Computed values

La3As2S (No. 71) / r2SCAN+rVV10 / interband ε2 (3 eV): 5.6 / interband ε2 (5 eV): 7.8
IrSrSb2 (No. 63) / r2SCAN+rVV10 / interband ε2 (3 eV): 9.5 / interband ε2 (5 eV): 7.9
ZnLa2Sr (No. 123) / DFT (r2SCAN) / interband ε2 (0.5 eV): 52 / interband ε2 (0.75 eV): 40 / interband ε2 (1 eV): 37 / interband ε2 (1.25 eV): 28 / interband ε2 (1.5 eV): 23 / interband ε2 (2 eV): 12
AgCuPtMg3Y3 (No. 174) / DFT (r2SCAN) / interband ε2 (0.5 eV): 89 / interband ε2 (0.75 eV): 58 / interband ε2 (1 eV): 29 / interband ε2 (1.25 eV): 23 / interband ε2 (1.5 eV): 23 / interband ε2 (2 eV): 15
ZrHfSb (No. 62) / DFT (r2SCAN) / interband ε2 (0.5 eV): 54 / interband ε2 (0.75 eV): 41 / interband ε2 (1 eV): 26 / interband ε2 (1.25 eV): 26 / interband ε2 (1.5 eV): 24 / interband ε2 (2 eV): 18
CaCuZn (C2/m) / DFT (r2SCAN) / interband ε2 (3 eV): 6.2 / interband ε2 (5 eV): 3.4
Sc3As2Te (P63/mmc) / DFT (r2SCAN) / interband ε2 (3 eV): 13 / interband ε2 (5 eV): 8.7
Ga2Ag5 (No. 15) / DFT (r2SCAN) / interband ε2 (3 eV): 6.4 / interband ε2 (5 eV): 3.8
CdIrCa2N (No. 123) / DFT (r2SCAN) / interband ε2 (0.5 eV): 47 / interband ε2 (0.75 eV): 46 / interband ε2 (1 eV): 25 / interband ε2 (1.25 eV): 23 / interband ε2 (1.5 eV): 21 / interband ε2 (2 eV): 11
GaZnAg (No. 107) / DFT (r2SCAN) / interband ε2 (0.5 eV): 56 / interband ε2 (0.75 eV): 57 / interband ε2 (1 eV): 46 / interband ε2 (1.25 eV): 36 / interband ε2 (1.5 eV): 25 / interband ε2 (2 eV): 21
Mg2Pt4Ga3 (Cmce) / DFT (r2SCAN) / interband ε2 (0.5 eV): 114 / interband ε2 (0.75 eV): 72 / interband ε2 (1 eV): 55 / interband ε2 (1.25 eV): 36 / interband ε2 (1.5 eV): 25 / interband ε2 (2 eV): 14
AgYP2 (No. 129) / DFT (r2SCAN) / interband ε2 (3 eV): 11 / interband ε2 (5 eV): 8.6